{"compound": "largely disordered Al3Pt in contact with amorphous ZrO2, with 4.5 interfacial O atoms per nm²", "method": "DFT (r2SCAN)", "remark": "a learned potential made the glass", "work function of the separated electrode [eV]": 4.586}
{"compound": "VSeCl", "space_group": "C2/m", "method": "rVV10", "lowest ω_opt(Γ) (< 0 if imaginary) [cm-1]": 94.69}
{"compound": "ordered Hf0.5Zr0.5As0.5P0.5", "space_group": "P-6m2, #187", "system": "(11-20) surface, 7.4 Å thin film", "method": "PET-OMat-S (machine-learned potential)", "surface energy per unit area [J/m²]": 1.56}
{"compound": "cubic CdS(110)/hexagonal K3Sb(0001) junction", "method": "r2SCAN+rVV10 with HSE06 band edges", "VBM of CdS relative to K3Sb [eV]": -2.08, "CBM of CdS relative to K3Sb [eV]": -0.837}
{"compound": "Y4SbS3", "space_group": "Cmmm", "method": "rSCAN", "cell volume per atom [Å³ per atom]": 23.2}
{"compound": "YScAg6", "space_group": "C2/m, #12", "method": "DFT (r2SCAN)", "d_NN(Ag–Ag) [angstrom]": 2.90, "nearest-neighbour Sc–Ag distance [angstrom]": 2.90, "nearest-neighbour Y–Ag distance [angstrom]": 3.00}
{"compound": "Mo3CoP4", "space_group": "R-3m", "method": "r2SCAN+rVV10", "crystallographic density D_x [g cm⁻³]": 6.85, "formation energy with respect to competing phases [meV atom⁻¹]": 267, "cohesive energy of the solid [eV per atom]": 5.06, "N(E_F) [per eV per atom]": 0.35}
{"compound": "CrPd4", "system": "film with its surfaces parallel to the (001) planes, ≈8-Å-thick layer", "method": "PBEsol+DMFT", "remark": "not the ground state", "long-time d-shell moment in the paramagnet (maximum over sites) [μ_B]": 4.426, "maximum equal-time d-shell moment [μ_B]": 4.501}
{"compound": "SrNi4As2", "space_group": "R-3m, #166", "method": "DFT (r2SCAN)", "worst-axis resistivity scaling figure of merit ρ_0 × λ [×10⁻¹⁶ Ω m²]": 96.7}
{"compound": "ordered ZnSnP1.5As0.5", "space_group": "C2, #5", "system": "phosphorus-site silicon (site 2 of 2), 8.33% Si doping", "method": "DFT (r2SCAN)", "lattice parameter along the a axis [angstrom]": 12.85, "b-axis lattice constant [angstrom]": 5.688, "c-axis length [angstrom]": 5.698, "average of the 4 shortest interatomic distances from the doping site [angstrom]": 2.483, "relative change in volume per atom [%]": 0.342}
{"compound": "SrAg2ZnF8", "space_group": "P-1, #2", "method": "DFT (r2SCAN)", "elastic constant C44 [GPa]": 24.6, "elastic constant C55 [GPa]": 27.8, "elastic constant C66 [GPa]": 43.4, "elastic constant C14 [GPa]": -1.9, "elastic constant C15 [GPa]": -7.0, "elastic constant C16 [GPa]": -6.8}
{"compound": "Rb3CmSb2O6", "space_group": "P-3m1, #164", "method": "r2SCAN shifted to the HSE06 gap", "direct absorption onset at α = 1 μm⁻¹ [eV]": 3.93, "calculated optical absorption onset relative to E_g [eV]": 0.35, "direct absorption onset at α = 10 μm⁻¹ [eV]": 4.07, "direct contribution to the absorption coefficient at 589 nm [per μm]": 0.00, "photovoltaic efficiency limit of a 0.5 μm film from direct optical transitions [%]": 0.1}
{"compound": "amorphous Hf64Sr36 oxide", "method": "r2SCAN+rVV10", "remark": "a learned potential made the glass", "harmonic c_V at 100 K [J/(g K)]": 0.142, "harmonic c_V at 150 K [J/(g K)]": 0.201, "harmonic c_V at 200 K [J/(g K)]": 0.246, "harmonic c_V at 250 K [J/(g K)]": 0.279, "harmonic c_V at room temperature [J/(g K)]": 0.302, "harmonic c_V at 400 K [J/(g K)]": 0.332}
{"compound": "Ag2SiS3", "space_group": "P2_1/c, #14", "method": "hybrid DFT (HSE06)", "calculated bandgap [eV]": 2.52}
{"compound": "CuIn4SbS8", "space_group": "R3m", "system": "holes", "method": "HSE06 + SOC", "highest power factor normalised by the relaxation time at room temperature [×10¹⁰ W/(m K² s)]": 23, "highest power factor normalised by the relaxation time at 600 K [×10¹⁰ W/(m K² s)]": 34, "highest power factor normalised by the relaxation time at 900 K [×10¹⁰ W/(m K² s)]": 39}
{"compound": "LaIr2GaSi", "space_group": "P4/nmm", "method": "hybrid DFT (HSE06)", "calculated bandgap [eV]": 0.00}
{"compound": "As5Te7I", "space_group": "Cm, #8", "method": "r2SCAN + SOC", "remark": "The undoped crystal's own electrons and holes change the coefficient by 10 μV/K or more up to 10¹⁹ per cm³ at 600 K and up to 10²⁰ at 900 K, and the second set's often at heavier doping and lower temperature too. Those values, of which some even have their sign reversed, hang on the gap, and on giving electrons and holes the same relaxation time. r2SCAN usually makes a gap too narrow. HSE06 gives these bands a gap of 0.57 eV", "intrinsic conductivity per unit relaxation time (σ/τ) along the best-conducting principal axis at room temperature [×10¹⁸ per Ω m s]": 0.0073, "intrinsic conductivity per unit relaxation time (σ/τ) along the best-conducting principal axis at T = 600 K [×10¹⁸ per Ω m s]": 0.74, "intrinsic conductivity per unit relaxation time (σ/τ) along the best-conducting principal axis at T = 900 K [×10¹⁸ per Ω m s]": 3.8, "undoped σ/τ along the second-best conducting axis at room temperature [×10¹⁸ per Ω m s]": 0.0021, "undoped σ/τ along the second-best conducting axis at 600 K [×10¹⁸ per Ω m s]": 0.17, "undoped σ/τ along the second-best conducting axis at 900 K [×10¹⁸ per Ω m s]": 0.80}
{"compound": "BaSrCd4N4", "space_group": "C2/m", "method": "DFT (r2SCAN)", "ΔE_f [eV per atom]": -0.08}
{"compound": "YCuAuGe2", "space_group": "I-4m2, #119", "method": "DFT (r2SCAN)", "Y 4d contribution to N(E_F) in states per eV per Y atom": 0.36, "Cu 3d contribution to N(E_F) in states per eV per Cu atom": 0.071, "Au 5d contribution to N(E_F) in states per eV per Au atom": 0.063, "Ge 4s contribution to N(E_F) in states per eV per Ge atom": 0.022, "Ge 4p contribution to N(E_F) in states per eV per Ge atom": 0.18}
{"compound": "Mg6In2N", "space_group": "Fm-3m, #225", "method": "DFT (r2SCAN)", "unscreened free-carrier plasma energy ħω_p [eV]": 5.37, "energy of the lowest-lying plasmon [eV]": 12.25, "localised surface plasmon Q factor (−ε_1/ε_2) for 633 nm light": 0.25, "opaque-surface solar absorptance α_sol [%]": 30, "VLT (10 nm film) [%]": 23, "average interband dielectric loss factor ε″ over the 800–2500 nm band": 32}
{"compound": "Hg(PF6)I", "space_group": "P1, #1", "method": "r2SCAN+rVV10", "zz component of the P electric-field-gradient tensor in its principal axis system [×10²¹ V/m²]": -0.70, "quadrupole asymmetry parameter for phosphorus": 0.20, "zz component of the I electric-field-gradient tensor in its principal axis system [×10²¹ V/m²]": -75.8, "quadrupole asymmetry parameter for iodine": 0.87, "absolute value of the nuclear quadrupole coupling constant of iodine [MHz]": 1261, "max. NQR freq. (I) [MHz]": 341}
{"compound": "Cu2F3", "space_group": "Imm2", "method": "hybrid DFT (HSE06)", "largest magnitude of the magnetisation integrated over one Cu-centred atomic sphere [μ_B]": 0.44}
{"compound": "Mg2P2Se6", "space_group": "R-3, #148", "system": "magnesium vacancy defect", "method": "r2SCAN+rVV10 with HSE06 band edges", "remark": "further charges may be stable", "trap level E_t − E_v (0/+) [eV]": 0.28, "trap depth E_c − E_t (0/+) [eV]": 2.73}
{"compound": "BaMg3(CO3)4", "space_group": "R32, #155", "system": "antisite barium on the magnesium sublattice", "method": "r2SCAN with HSE06 band edges", "remark": "further charges may be stable", "unpaired-electron count n_unp at a net charge of +1": 1, "unpaired-electron count n_unp at a net charge of 0": 0.00}
{"compound": "Ce3NiSiS7", "space_group": "P6_3, #173", "method": "DFT (r2SCAN)", "average atomic basin volume of cerium from Bader analysis [Å^3]": 19.8, "average atomic basin volume of nickel from Bader analysis [Å^3]": 12.8, "average atomic basin volume of silicon from Bader analysis [Å^3]": 5.4, "average atomic basin volume of sulfur from Bader analysis [Å^3]": 26.0}
{"compound": "fluorite CaF2(111)/hexagonal BN(0001) junction", "method": "r2SCAN+rVV10 with HSE06 band edges", "VBM of CaF2 relative to BN [eV]": -2.80, "CBM of CaF2 relative to BN [eV]": 1.18}
{"compound": "NbMn3Ga2C2", "space_group": "P3m1, #156", "method": "DFT (r2SCAN)", "incompressibility [GPa]": 147}
{"compound": "AcAg3Sc4O12", "space_group": "Im-3, #204", "method": "DFT (r2SCAN)", "E_above_hull [meV atom⁻¹]": 20, "cohesive energy of the solid [eV per atom]": 5.56, "crystallographic density D_x [g cm⁻³]": 6.29, "formation energy per atom including spin-orbit coupling [eV per atom]": -2.449}
{"compound": "Ba2AuS3", "space_group": "Immm, #71", "method": "r2SCAN+rVV10", "elastic constant C11 [GPa]": 71.5, "elastic constant C12 [GPa]": 23.5, "elastic constant C13 [GPa]": 25.7, "elastic constant C22 [GPa]": 125, "elastic constant C23 [GPa]": 27.9, "elastic constant C33 [GPa]": 130}
{"compound": "Ca6Sn2NF", "space_group": "Fm-3m, #225", "system": "conduction electrons", "method": "HSE06 + SOC", "highest power factor normalised by the relaxation time at room temperature [×10¹⁰ W/(m K² s)]": 4.8, "highest power factor normalised by the relaxation time at 600 K [×10¹⁰ W/(m K² s)]": 13, "highest power factor normalised by the relaxation time at 900 K [×10¹⁰ W/(m K² s)]": 22}
{"compound": "HfTiInC", "space_group": "P-6m2", "method": "DFT (r2SCAN)", "N(E_F) with SOC [per eV per atom]": 0.26}
{"compound": "CsCe2Br7", "space_group": "Pnma", "method": "r2SCAN+U", "average atomic basin volume of cesium from Bader analysis [Å^3]": 40.9, "average atomic basin volume of cerium from Bader analysis [Å^3]": 21.0, "average atomic basin volume of bromine from Bader analysis [Å^3]": 40.1}